{"formula": "Cu2O", "sg": "Pn-3m", "case": "+3% shear strain between [110] and [001]", "xc": "HSE06", "lowest optical phonon frequency at Γ (imaginary shown as negative) [1/cm]": 90.52}
{"formula": "MoSc₂C₂", "sg": "C2/c, No. 15", "xc": "HSE06", "enthalpy of formation [eV per atom]": -0.6}